DFT results

- CdSnO2 [P4mm], on the lattice of MgSnO2: HSE06@PBE theoretical band-gap energy 1.01 eV
- Zr3P [Cmcm]: r²SCAN theoretical band-gap energy 0.00 eV